{"formula": "AgCs6I5", "sg": "C2/m, #12", "xc": "r²SCAN+rVV10", "average Bader charge of Cs [e]": 0.80, "average Bader charge of Ag [e]": -0.72, "average Bader charge of I [e]": -0.82}
{"formula": "Pd3NiNa4O8", "sg": "C2/m, #12", "xc": "r²SCAN+U", "E_hull [meV per atom]": 51, "D_calc [g/cc]": 5.53}
{"formula": "La4P3Te", "sg": "P6_3/mmc, #194", "xc": "r²SCAN+rVV10", "luminous transmittance T_lum for a 10 nm thin film [%]": 45, "energy width ΔE of the hyperbolic window [eV]": 0.17, "average imaginary part of the interband relative permittivity (800–2500 nm)": 8.6}
{"formula": "NbNaO3", "sg": "C2/c, #15", "xc": "DFT (r2SCAN)", "G-modulus [GPa]": 19, "elastic modulus [GPa]": 51}
{"formula": "In2Sc3YN6", "sg": "Amm2, #38", "xc": "AM05", "remark": "doubtful", "orientationally averaged effective hole mass (harmonic average) [m_e]": 0.438}
{"formula": "Zn2MnSiO6", "sg": "P21", "xc": "hybrid DFT (HSE06)", "largest absolute integrated magnetization in any Mn atomic sphere [μ_B]": 2.68}
{"formula": "CaY2InN", "sg": "P4/mmm", "xc": "DFT (r2SCAN)", "EFG tensor eigenvalue Vzz for Ca [×10²¹ V/m²]": -5.77, "EFG asymmetry (Ca)": 0.00, "absolute value of eQV_zz/h at the calcium nucleus [MHz]": 5.69, "highest Ca NQR frequency [MHz]": 1.22, "EFG tensor eigenvalue Vzz for Y [×10²¹ V/m²]": -15.7, "EFG asymmetry (Y)": 0.11}
{"formula": "CaAs2", "sg": "Cmcm, #63", "xc": "rVV10", "remark": "doubtful", "electronic DOS in a window of about ±0.2 eV centered on the Fermi energy [states/eV per atom]": 0.220}
{"formula": "Sc3Pd4Sn", "sg": "P4/mmm", "xc": "DFT (r2SCAN)", "interband ε2 at 0.5 eV": 46, "interband ε2 at 0.75 eV": 48, "interband ε2 at 1 eV": 31, "interband ε2 at 1.25 eV": 24, "interband ε2 at 1.5 eV": 17, "interband ε2 at 2 eV": 9.0}
{"formula": "Sr2NiCuP2", "sg": "P-6m2", "xc": "DFT (PBEsol)", "lowest optical-branch frequency at the BZ center (negative for an imaginary mode) [cm^-1]": 95.93}
{"formula": "Ta7Nb", "sg": "I4/mmm", "case": "(100) surface, 11.6 Å film", "xc": "r²SCAN+SOC", "computed bandgap [eV]": 0.00}
{"formula": "BiBa5PO2", "sg": "Cm, #8", "xc": "DFT (r2SCAN)", "remark": "doubtful", "orientationally averaged effective hole mass (harmonic average) [m_e]": 1.138}